Computed values

At the r2SCAN+rVV10 level, VBrCl in P63mc shows a magnetic moment of 0.00 μB per formula unit.

According to r2SCAN, Zr3UC4 in I4/mmm has a magnetic moment of 0.00 μB per formula unit.

At the PBEsol level, CoFeLa2O6 in R-3 shows a magnetic moment of 5.0 μB per formula unit.

At the r2SCAN level, Be4Zr3H in Imm2 shows a magnetic moment of 0.47 μB per formula unit.

According to PBEsol, MoZr5N in Fd-3m has a magnetic moment of 0.00 μB per formula unit.

At the PBEsol level, Fe3Rh3SiGe2 in P-6 (remark: another spin order may be lower) shows a magnetic moment of 8.37 μB per formula unit.

At the r2SCAN level, NbZrS4 in P2/m shows a magnetic moment of 0.00 μB per formula unit.

At the r2SCAN level, AlIrMn2 in F-43m (remark: other calculations of this phase find no net moment) shows a magnetic moment of 8.0 μB per formula unit.

According to PBE, ZrFeB in P4/nmm has a magnetic moment of 1.14 μB per formula unit.

According to r2SCAN, CsIn3O5 in Pnma has a magnetic moment of 0.00 μB per formula unit.

At the r2SCAN level, Ni2CoTiH in P4/mmm shows a magnetic moment of 0.00 μB per formula unit.

According to r2SCAN, Ta5C3 in C2/m has a magnetic moment of 0.00 μB per formula unit.

According to r2SCAN, Pd8O4BrCl7 in P1 has a magnetic moment of 0.00 μB per formula unit.

According to r2SCAN, BeCu3LuS4 in Cc has a magnetic moment of 0.00 μB per formula unit.

According to HSE06, TiPb2Ba3O9 in P-3m1 has a magnetic moment of 0.00 μB per formula unit.

According to r2SCAN, NpYLaO6 in P-31c has a magnetic moment of 1.00 μB per formula unit.

At the HSE06 level, LuThO2N in P3m1 shows a magnetic moment of 0.00 μB per formula unit.

At the HSEsol level, CoBaO3 in Cmcm (remark: other calculations of this phase find no net moment) shows a magnetic moment of 3.0 μB per formula unit.

According to vdW-DF3-opt2, Cu2NiSn in Fm-3m has a magnetic moment of 0.00 μB per formula unit.

According to WC, γ-FeSi2 (remark: doubtful) has a magnetic moment of 0.00 μB per formula unit.

At the r2SCAN level, TiRb2O3 in Cmce shows a magnetic moment of 0.00 μB per formula unit.

At the r2SCAN level, Al8MnSc in Amm2 (remark: the magnetic order is undecided) shows a magnetic moment of 0.00 μB per formula unit.

At the r2SCAN level, In2MoO6 in P212121 shows a magnetic moment of 0.00 μB per formula unit.

According to r2SCAN, AlRu2GeSi in P4/mmm has a magnetic moment of 0.00 μB per formula unit.

At the PW91 level, CrFeNiCu in P4mm (remark: another spin order may be lower) shows a magnetic moment of 3.00 μB per formula unit.

According to HSE06+D3, WZ GaAs has a magnetic moment of 0.00 μB per formula unit.

According to r2SCAN, MoRuGe in F-43m has a magnetic moment of 0.00 μB per formula unit.

According to r2SCAN+rVV10, PuAcRb2S4 in P2/m has a magnetic moment of 5.00 μB per formula unit.

At the r2SCAN+U level, Cu3BaO4 in P4/mmm (remark: the magnetic order is undecided) shows a magnetic moment of 0.00 μB per formula unit.

According to r2SCAN, Fe4B in Pm-3m has a magnetic moment of 10.77 μB per formula unit.

According to r2SCAN, Na2CeCrSe4 in P2/m has a magnetic moment of 4.0 μB per formula unit.

According to PBE, IrIn7SiO8 in F-43m has a magnetic moment of 0.00 μB per formula unit.